At the r²SCAN level, SrHf<sub>7</sub>O<sub>15</sub> (space group P-1, no. 2) shows an elastic constant (C44) of 67.3 GPa, an elastic constant (C55) of 62.0 GPa, an elastic constant (C66) of 122 GPa, an elastic constant (C14) of 5.5 GPa, an elastic constant (C15) of -26.8 GPa and an elastic constant (C16) of 0.7 GPa. At the r2SCAN+rVV10 level, a disordered solid solution of Zr(Te<sub>1−x</sub>S<sub>x</sub>)<sub>2</sub> (x = 0.7595) (space group P-3m1, no. 164) shows a mean nearest neighbour distances (Zr–Te) of 2.90 Å and a mean nearest neighbour distances (Zr–S) of 2.57 Å. According to r²SCAN, NiRuPt<sub>2</sub> (space group Pmmm, no. 47) has a states at the Fermi level of 1.09 per eV per atom. According to r2SCAN+U, Sr<sub>2</sub>FeTcO<sub>6</sub> (space group I4/m, no. 87) has a nearest neighbours (Tc–O) of 1.94 Å, a nearest neighbours (Fe–O) of 2.00 Å and a nearest neighbours (Sr–O) of 2.62 Å. According to r²SCAN, TmCuS2 (space group Pnma) has an electron Frohlich coupling of 1.37, an electron polaron binding of 46 meV, an electron polaron mass of 0.96 m_e, a hole Frohlich coupling of 1.40, a hole polaron binding of 47 meV and a hole polaron mass of 1.1 m_e. According to r2SCAN+rVV10, PtP<sub>2</sub>S<sub>6</sub> (space group R3, no. 146) (at 600 K) has a lattice thermal conductivity of 5.1 W/(m K), an isotopically pure lattice thermal conductivity of 5.1 W/(m K), a lattice thermal conductivity in 100 nm grains of 3.1 W/(m K), a lattice thermal diffusivity of 2.7 mm²/s, an isochoric heat capacity of 1.91 MJ/(m³ K) and a heat capacity weighted anharmonic linewidth percent of frequency of 1.7. At the PET-OMat-S (machine-learned potential) level, Au<sub>2</sub>SnSb (space group Pmc2<sub>1</sub>, no. 26) shows a formation energy of -0.12 eV/atom. According to r²SCAN, Zr-Ca-B-P amorphous alloy (19 at.% Ca, 7 at.% B and 5 at.% P, balance Zr) (remark: a learned potential made the glass; the alloy has partly unmixed; this method failed its lab check) has a total thermal conductivity (600 K) of 7.66 W/(m K). At the RPBE level, the (40-1) surface of Pd<sub>5</sub>Au<sub>7</sub> (space group C2/m, no. 12) shows a work function of 4.96 eV. At the r2SCAN+rVV10 level, a single Bi ↔ Se site swap in nevskite (bismuth monoselenide) (space group P-3m1, no. 164) (charge: 0) shows an energy to exchange two nearby atoms of 0.15 eV. According to GGA-PBEsol, K<sub>2</sub>PdZn<sub>2</sub>Cl<sub>8</sub> (space group C2/m, no. 12) has a volume of 28.2 Å³/atom. At the r²SCAN level, Rh4GeAs3 (space group Pm) shows a permittivity at 633 nm (ε1) of 12 and a permittivity at 633 nm (ε2) of 23. At the r2SCAN+rVV10 level, germanium monoarsenide (space group R3m, no. 160) shows a states at the Fermi level per eV per atom of its element (Ge 4s) of 0.009, a states at the Fermi level per eV per atom of its element (Ge 4p) of 0.008, a states at the Fermi level per eV per atom of its element (As 4s) of 0.003 and a states at the Fermi level per eV per atom of its element (As 4p) of 0.023. At the r2SCAN+rVV10 level, C<sub>6</sub>H<sub>8</sub>I<sub>4</sub>N<sub>4</sub>Pb (space group C2/c, no. 15) shows a formation energy of -0.21 eV/atom. At the DD-r2SCANH level, Hg<sub>2</sub>Zn<sub>4</sub>S<sub>3</sub>Se<sub>3</sub> (space group P3m1, no. 156) (+1% uniaxial strain along [0001]) shows a theoretical smallest direct gap of 1.699 eV. According to r²SCAN, Li3NpS3 (space group R-3) has a net magnetic moment of 0.00 μB/atom. According to GGA-PBEsol, the Ti<sub>Nb</sub> defect in Cs<sub>5</sub>Nb<sub>2</sub>S<sub>4</sub>Cl<sub>9</sub> (space group Immm, no. 71) (1 in 4) has a theoretical gap between filled and empty levels of 0.406 eV. At the r²SCAN level, Y<sub>2</sub>GeMoO<sub>8</sub> (space group I-4, no. 82) shows a volume of 11.9 Å³/atom. According to HSE06+SOC, electrons in CdZn4Se4S (space group Imm2) has a Seebeck coefficient at 900 K (doping 1e+18 per cm³) of -391 μV/K, a Seebeck coefficient at 900 K (doping 1e+19 per cm³) of -203 μV/K and a Seebeck coefficient at 900 K (doping 1e+20 per cm³) of -69 μV/K. At the GGA-PBEsol level, the V<sub>Lu</sub>[0] defect in LuB<sub>2</sub>C (space group Pbam, no. 55) (32-atom cell, from the pure elements) shows a formation energy of 4.43 eV. According to r²SCAN, ScTi<sub>3</sub>Mn<sub>8</sub> (space group R3m, no. 160) has a density of 5.90 g/cm³, a cohesive energy of 3.75 eV/atom and a states at Fermi level of 0.63 per eV per atom. According to r²SCAN, NaAgRhF<sub>6</sub> (space group P4<sub>2</sub>nm, no. 102) has a field gradient Vzz (Na) of 0.45 ×10²¹ V/m², a field gradient's asymmetry (Na) of 0.74, a quadrupole coupling size (Na) of 1.13 MHz, a highest NQR line (Na) of 0.614 MHz, a field gradient Vzz (Ag) of 3.20 ×10²¹ V/m² and a field gradient's asymmetry (Ag) of 0.84. At the r2SCAN+rVV10 level, Sb<sub>3</sub>O<sub>4</sub>F (space group Cc, no. 9) shows a mean electron effective mass of 1.50 m_e. According to HSE, the Br<sub>Se</sub> defect in Ba<sub>2</sub>AsSe<sub>3</sub>Br (space group Pnma, no. 62) (site 8d at 0.21 0.0 0.42) has a transition level above valence band (+1/0) of 1.07 eV, a transition level below conduction band (+1/0) of 1.52 eV, a transition level above valence band (0/-1) of 1.51 eV and a transition level below conduction band (0/-1) of 1.08 eV.